Compound	Space group	System	Method	Remark	Result
monoclinic C8H8N2O4S2	P21/c, No. 14	-	r2SCAN+rVV10	-	conduction-band effective mass 2.10 m0
1T-hafnium disulfide	-	Nb atom occupying a Hf lattice site	hybrid DFT (HSE06)	-	free-to-bound emission linewidth at 300 K (hole capture in charge state 0) 0.33 eV
rhombohedral ordered Cd0.4Hg0.6Te	R3m, No. 160	-	DFT (r2SCAN)	-	lowest zone-centre optic mode frequency (negative when imaginary) 16.35 cm-1
orthorhombic CuCe3Si2	Pnma, No. 62	-	DFT (r2SCAN)	the magnetic order is undecided	total magnetic moment per atom 0.27 μB/atom
Ti5Se4	I4/m	(100) surface, ending in Se over Ti	DFT (r2SCAN)	-	magnetic moment within the atomic spheres of the uppermost Ti atoms 1.04 Bohr magnetons
orthorhombic BaGeSe2	Pmc21, No. 26	-	r2SCAN+rVV10	-	√⟨u_a²⟩ of Se at 298 K 0.113 angstrom; r.m.s. amplitude of vibration of selenium parallel to the b axis at 298 K 0.123 angstrom; square root of the c-axis mean-square displacement (MSD) of Se at 298 K 0.111 angstrom
rhombohedral Cr3Li3GeO8	R-3m, No. 166	-	r2SCAN+U	-	3d orbital population per Cr atom (occupied states) 4.1; normalized first moment of the occupied Cr 3d projected density of states about the VBM -2.14 eV; 4s orbital population per Ge atom (occupied states) 0.6; normalized first moment of the occupied Ge 4s projected density of states about the VBM -7.75 eV; 4p orbital population per Ge atom (occupied states) 0.9; normalized first moment of the occupied Ge 4p projected density of states about the VBM -5.35 eV
Ni6As	P4/mmm	-	DFT (r2SCAN)	-	total magnetic moment per atom 0.00 μB/atom
MgGd2FeO6	C2/m	at 6 GPa	optPBE-vdW	-	total magnetic moment per atom 1.60 μB/atom
fluorcaphite (SrCa4P3O12F)	-	-	DFT (r2SCAN)	-	average frequency weighted by the Sr partial VDOS 152 cm-1; average frequency weighted by the Ca partial VDOS 210 cm-1; average frequency weighted by the P partial VDOS 648 cm-1; average frequency weighted by the O partial VDOS 495 cm-1; average frequency weighted by the F partial VDOS 235 cm-1
orthorhombic AgCu3Y4	Pmmm, No. 47	-	DFT (r2SCAN)	-	N(E_F) 0.54 per eV per atom
cubic PtCo4Nb	F-43m, No. 216	-	DFT (r2SCAN)	-	D_calc 11.5 g/cm3
GaAs/In0.125Ga0.875As0.9375P0.0625 heterojunction grown on GaAs(110)	-	-	HSE06 + SOC	-	E_c(second layer) - E_c(first layer) -0.091 eV; E_v(first layer) - E_v(second layer) -0.038 eV; theoretical energy gap of the first layer 1.304 eV; theoretical energy gap of the second layer 1.176 eV
monoclinic NiNbTaP	P21/m, No. 11	-	DFT (r2SCAN)	-	tantalum electric field gradient (V_zz) -10.5 ×10²¹ V/m²; η of the EFG at Ta 0.23; magnitude of the Ta quadrupole coupling constant 807 MHz; highest NQR transition frequency for Ta 172 MHz; niobium electric field gradient (V_zz) -1.53 ×10²¹ V/m²; η of the EFG at Nb 0.83
cubic TiFeLaSrO6	F-43m, No. 216	-	r2SCAN+U	-	average iron spin moment with its induced spin polarisation included 5 Bohr magnetons
AgGaO(SeO4)	C2/c	-	DFT (r2SCAN)	-	E_hull 62 meV/atom; energy of cohesion 3.78 eV atom⁻¹; D_calc 5.66 g/cm3